Computed values

At the GGA-PBEsol level, Ca4NiSe5 (space group #166) (remark: another spin order may be lower) shows a net magnetic moment of 2.0 μB per formula unit. According to GGA-PBE, CeTa4B5 (space group #63) has a net magnetic moment of 0.00 μB per formula unit. At the GGA-PBEsol level, Pt4HgCdB2 (space group I-42m) shows a net magnetic moment of 0.00 μB per formula unit. At the LDA level, WRe2S5Te (space group P3m1) (remark: doubtful) shows a net magnetic moment of 0.00 μB per formula unit. According to HSE, VIn2AlO6 (space group #146) (remark: other calculations of this phase find no net moment) has a net magnetic moment of 2.0 μB per formula unit. At the DD-RSH-CAM level, Rb2MnBr4 (space group #139) (remark: not the ground state) shows a net magnetic moment of 5.00 μB per formula unit. According to r²SCAN, PuCrH8 (space group #126) has a net magnetic moment of 0.00 μB per formula unit. At the WC level, FeMnPt4Ni4 (space group #99) (remark: not the ground state) shows a net magnetic moment of 10.52 μB per formula unit. According to r²SCAN, YFeSi (space group P4/nmm) has a net magnetic moment of 2.99 μB per formula unit. According to r2SCAN+rVV10, ScIr3B (space group #221) has a net magnetic moment of 0.00 μB per formula unit. According to r²SCAN, Ru2Al3 (space group I4/mmm) has a net magnetic moment of 0.00 μB per formula unit. At the GGA-PBEsol level, RaIrPtO6 (space group P312) (remark: another spin order may be lower) shows a net magnetic moment of 1.01 μB per formula unit. At the r²SCAN level, Ta2Mo3 (space group I4/mmm) shows a net magnetic moment of 0.00 μB per formula unit. According to r²SCAN, altaite (lead(II) telluride) has a net magnetic moment of 0.00 μB per formula unit. According to r²SCAN, TaP2O7 (space group #205) has a net magnetic moment of 1.0 μB per formula unit. At the r2SCAN+U level, Ni4TiGeO8 (space group #8) shows a net magnetic moment of 4.00 μB per formula unit.